crystal, symmetry, system, theory, result
ordered Rb₀.₅K₀.₅AuTe, No. 164, -, r2SCAN+rVV10, V_zz(Rb) -1.81 ×10²¹ V/m²; asymmetry parameter of the electric field gradient at Rb 0.00; Rb quadrupolar coupling constant C_Q (absolute value) 5.84 MHz; highest ν_NQR(Rb) 2.92 MHz; V_zz(K) -0.30 ×10²¹ V/m²; asymmetry parameter of the electric field gradient at K 0.00
CH3Br, Cmc21, -, r2SCAN+rVV10, conduction-band effective mass 0.87 m0
TlCuThSe₃, No. 63, -, r2SCAN+rVV10, elastic stiffness constant C44 3.6 GPa; elastic stiffness constant C55 25.4 GPa; elastic stiffness constant C66 23.3 GPa
Mo₆Co₇, No. 166, -, r2SCAN, magnetization M 0.89 μ_B/atom
Mg₄PdAg, No. 123, -, r2SCAN, intensity reflection coefficient at 450 nm 72 %; intensity reflection coefficient at 550 nm 69 %; intensity reflection coefficient at 633 nm 64 %; intensity reflection coefficient at 650 nm 63 %
Rb₄KReO₆, No. 12, -, r2SCAN, formation energy per atom -1.79 eV atom⁻¹
AgLi2IrH6, P-3m1, +1% biaxial strain in the (0001) plane, AM05, volume per atom 10.7 Å^3/atom
Ta₃RhAl₂C, No. 227, -, r2SCAN, number of 5d electrons per tantalum atom in filled states 3.9; centre of gravity of the occupied Ta 5d states with respect to the Fermi energy -3.03 eV; number of 4d electrons per rhodium atom in filled states 8.4; centre of gravity of the occupied Rh 4d states with respect to the Fermi energy -3.32 eV; number of 3p electrons per aluminum atom in filled states 2.4; centre of gravity of the occupied Al 3p states with respect to the Fermi energy -3.57 eV
ScTaRh₆, No. 225, -, r2SCAN, N(E_F) 0.58 per eV per atom
Pt₂Ni₅Ga₂, No. 12, -, HSE06, calculated E_g 0.00 eV
Sr₂RhSn₂, No. 12, -, r2SCAN, V_zz(Rh) 5.63 ×10²¹ V/m²; asymmetry parameter of the electric field gradient at Rh 0.18
palladium selenate, No. 15, -, PBEsol, volume per atom 15.8 Å^3/atom
Ti₂VSi₆, No. 21, -, r2SCAN, intensity reflection coefficient at 450 nm 44 %; intensity reflection coefficient at 550 nm 48 %; intensity reflection coefficient at 633 nm 47 %; intensity reflection coefficient at 650 nm 47 %
K₆Si₂O₇, No. 14, As-on-Si substitution, r2SCAN with HSE06 band edges, zero-phonon energy for hole capture at a centre of charge -1 3.07 eV; Franck-Condon shift d_FC for capture of a hole by a center of charge -1 1.51 eV; mean phonon energy E_ph for capture of a hole by the -1 charge state 42 meV; lower bound to the Huang-Rhys S factor for hole capture at a centre in charge state -1 35.9; classical barrier height E_b for nonradiative h⁺ capture at q = -1 0.40 eV; peak emission energy E_em for hole capture at charge -1 (if radiative) 1.56 eV
RuIr₃Si₂, No. 26, "Ni-on-Si substitution (10-fold site), 25% Ni-doped", r2SCAN+SOC, D(E) averaged from about 0.4 eV below to about 0.4 eV above E_F 0.741 states/eV per atom
Ca₂Au₂Ga, No. 12, -, r2SCAN, volume-normalized absorption cross section of a small nanosphere in water (400–700 nm) 28 μm²/μm³; volume-normalized absorption cross section of a small nanosphere in water (700–1350 nm) 5.5 μm²/μm³